First-principles data

Al3Ni2Nd (P6/mmm, no. 191); DFT (r2SCAN); interband ε2 (3 eV): 13; interband ε2 (5 eV): 10
Ca5P3O12 (P63/m, no. 176); DFT (r2SCAN); interband ε2 (3 eV): 1.1; interband ε2 (5 eV): 0.40